Simulation summary

r²SCAN+rVV10 predicts that monoclinic BiKO2 (C2/c) has a G of 21 GPa and a Young's modulus of 54 GPa.
r²SCAN gives cubic OsSn (P213) a G of 81 GPa and a Young's modulus of 212 GPa.
r²SCAN gives alpha-AlBaF5 a G of 28.2 GPa, a Young's modulus of 70.3 GPa, a Poisson's ratio of 0.25, a ρ_calc of 4.59 g/cc, a bulk modulus B of 42.2 GPa and a universal anisotropy of 1.5. In experiments on AlBaF5 (P212121), the density is 4.53 g/cm³ (α, orthorhombic, powder).
r²SCAN gives hexagonal Gd2In (P63/mmc) a G of 26.0 GPa, a Young's modulus of 67.3 GPa, a Poisson's ratio of 0.29, a ρ_calc of 8.23 g/cc, a bulk modulus B of 53.8 GPa and a universal anisotropy of 0.44.
r²SCAN gives tetragonal Co2NbTi (P4/mmm) a G of 79.4 GPa, a Young's modulus of 207 GPa, a Poisson's ratio of 0.31, a ρ_calc of 7.68 g/cc, a bulk modulus B of 179 GPa and a universal anisotropy of 0.03.
r²SCAN gives tetragonal Al5CuRu4 (P4/mmm) a G of 109 GPa, a Young's modulus of 277 GPa, a Poisson's ratio of 0.27, a ρ_calc of 7.57 g/cc, a bulk modulus B of 198 GPa and a universal anisotropy of 0.17.
r²SCAN predicts that hexagonal Al5W (P6322) has a G of 111 GPa and a Young's modulus of 264 GPa.
r²SCAN gives monoclinic H3NaO6Se2 (P21/c) a G of 14.3 GPa, a Young's modulus of 35.2 GPa, a Poisson's ratio of 0.23, a ρ_calc of 3.24 g/cc, a bulk modulus B of 19.5 GPa and a universal anisotropy of 1.4. Experiment gives it a density of 3.18 g/cm³ (298 K, X-ray density, X-ray diffraction).
r²SCAN+rVV10 predicts that orthorhombic Bi2GaLa5 (Pbam) has a G of 23.4 GPa, a Young's modulus of 59.7 GPa, a Poisson's ratio of 0.28, a ρ_calc of 7.34 g/cc, a bulk modulus B of 44.6 GPa and a universal anisotropy of 0.63.
r²SCAN predicts that tetragonal Co2FeRh9 (P4/mmm) has a G of 119 GPa, a Young's modulus of 307 GPa, a Poisson's ratio of 0.29, a ρ_calc of 11.4 g/cc, a bulk modulus B of 249 GPa and a universal anisotropy of 0.92.
r²SCAN gives rhombohedral AgIn3S8Sn2 (R3m) a G of 10.8 GPa, a Young's modulus of 30.3 GPa, a Poisson's ratio of 0.41, a ρ_calc of 4.71 g/cc, a bulk modulus B of 54.0 GPa and a universal anisotropy of 7.9.
r²SCAN gives monoclinic BaLa2O14Te5 (C2/c) a G of 27.4 GPa, a Young's modulus of 69.2 GPa, a Poisson's ratio of 0.26, a ρ_calc of 5.77 g/cc, a bulk modulus B of 47.5 GPa and a universal anisotropy of 1.2.
r²SCAN predicts that hexagonal CuPSr (P63/mmc) has a G of 52.0 GPa, a Young's modulus of 126 GPa, a Poisson's ratio of 0.21, a ρ_calc of 4.87 g/cc, a bulk modulus B of 71.2 GPa and a universal anisotropy of 0.24.
r²SCAN+rVV10 gives monoclinic BiGeTe3 (C2/m) a G of 20.0 GPa, a Young's modulus of 49.3 GPa, a Poisson's ratio of 0.23, a ρ_calc of 6.87 g/cc, a bulk modulus B of 30.6 GPa and a universal anisotropy of 2.0.
r²SCAN+U predicts that tetragonal GeLi2O5V (P4/nmm) has a G of 56.3 GPa, a Young's modulus of 143 GPa, a Poisson's ratio of 0.27, a ρ_calc of 3.78 g/cc, a bulk modulus B of 98.1 GPa and a universal anisotropy of 0.56.
r²SCAN+rVV10 predicts that triclinic AlAs6Ga3In2 (P1) has a G of 39 GPa and a Young's modulus of 99 GPa.
r²SCAN+rVV10 predicts that Ho2OCl3 (C2/m) has a G of 26 GPa and a Young's modulus of 66 GPa.
r²SCAN predicts that tetragonal HfInMgRh (P4mm) has a G of 47.2 GPa, a Young's modulus of 120 GPa, a Poisson's ratio of 0.27, a ρ_calc of 9.26 g/cc, a bulk modulus B of 84.4 GPa and a universal anisotropy of 1.1.
r²SCAN predicts that Sc5Co4Pt (P4/mmm) has a G of 64.2 GPa, a Young's modulus of 161 GPa, a Poisson's ratio of 0.25, a ρ_calc of 6.81 g/cc, a bulk modulus B of 108 GPa and a universal anisotropy of 0.01.
r²SCAN predicts that cubic Fe4MnNb3Sb4 (P-43m) has a G of 82 GPa and a Young's modulus of 205 GPa.
r²SCAN predicts that ε-InNi (P6/mmm) has a G of 59 GPa and a Young's modulus of 152 GPa.
r²SCAN gives hexagonal CCaFO3Rb (P-62m) a G of 25.7 GPa, a Young's modulus of 66.6 GPa, a Poisson's ratio of 0.30, a ρ_calc of 3.16 g/cc, a bulk modulus B of 55.1 GPa and a universal anisotropy of 0.85.
r²SCAN+rVV10 predicts that tetragonal Ga2Hg4MnTe8 (I-4m2) has a G of 15 GPa and a Young's modulus of 39 GPa.
r²SCAN predicts that monoclinic Cu4Hf3Zn2 (C2/m) has a G of 36.5 GPa, a Young's modulus of 99.3 GPa, a Poisson's ratio of 0.36, a ρ_calc of 11.1 g/cc, a bulk modulus B of 102 GPa and a universal anisotropy of 3.7.
r²SCAN predicts that monoclinic AlAs3CsH5O12 (Cc) has a G of 23.9 GPa, a Young's modulus of 60.0 GPa, a Poisson's ratio of 0.26, a ρ_calc of 3.73 g/cc, a bulk modulus B of 39.0 GPa and a universal anisotropy of 0.66. Experimentally, AlAs3CsH5O12 (monoclinic) has a density of 3.756 g/cm³ (calculated from X-ray cell).
r²SCAN+rVV10 predicts that rhombohedral ZnTiF6·6H2O (R-3) has a G of 9.2 GPa, a Young's modulus of 20.0 GPa, a Poisson's ratio of 0.09, a ρ_calc of 2.23 g/cc, a bulk modulus B of 8.2 GPa and a universal anisotropy of 1.7.
r²SCAN predicts that orthorhombic Cu3P4Sr2 (Ibam) has a G of 47.9 GPa, a Young's modulus of 120 GPa, a Poisson's ratio of 0.25, a ρ_calc of 4.94 g/cc, a bulk modulus B of 79.5 GPa and a universal anisotropy of 0.13.
r²SCAN predicts that orthorhombic As2Sc7Te2 (Imm2) has a G of 46.1 GPa, a Young's modulus of 116 GPa, a Poisson's ratio of 0.26, a ρ_calc of 4.92 g/cc, a bulk modulus B of 78.6 GPa and a universal anisotropy of 0.36.
r²SCAN gives orthorhombic CoFeP (Pnma) a G of 107 GPa and a Young's modulus of 270 GPa.
r²SCAN gives orthorhombic B6Ta2TiV2 (Cmmm) a G of 237 GPa, a Young's modulus of 556 GPa, a Poisson's ratio of 0.17, a ρ_calc of 8.96 g/cc, a bulk modulus B of 284 GPa and a universal anisotropy of 0.10.
r²SCAN+rVV10 gives rhombohedral La8P3SeTe4 (R-3m) a G of 37.7 GPa, a Young's modulus of 95.4 GPa, a Poisson's ratio of 0.26, a ρ_calc of 6.08 g/cc, a bulk modulus B of 67.7 GPa and a universal anisotropy of 1.7.
r²SCAN+rVV10 predicts that tetragonal Ba6Bi3O2 (I4/mmm) has a G of 13.8 GPa, a Young's modulus of 36.6 GPa, a Poisson's ratio of 0.32, a ρ_calc of 6.17 g/cc, a bulk modulus B of 34.5 GPa and a universal anisotropy of 1.2.